1. Pt3Mg (I4/mmm): EAM (force field) (remark: without LO-TO splitting) highest zone-center phonon frequency 387 cm⁻¹
2. EuSi(PO4)2 (C2/m): DFT (r2SCAN) volume 11.7 Å³ per atom